Computed values

Formula, Space group, Case, Method, Remark, Highest-frequency Γ mode without LO–TO splitting [cm^-1]
rhombohedral Zr3N2, R-3m, "+2.4% [1-100] uniaxial strain, lateral dimensions fixed", DFT (r2SCAN), without LO-TO splitting, 464